DFT results

KCoNpS3 [P21/m] | r2SCAN | unit-cell volume (12 atoms) 302.5 Å³ | volume per atom 25.21 Å³
Sn3Ge3Se5Te [P4mm] | HSE06 | conventional cell volume (Z = 1) 311.9 Å³ | volume per atom 26.00 Å³
Ir<sub>2</sub>RuZr [P4/mmm] | r2SCAN | unit cell volume 61.60 Å³ | number of atoms in the cell 4
Li3Au [Fm-3m] | r²SCAN+D4 | volume of the unit cell (Z = 4) 239.6 Å³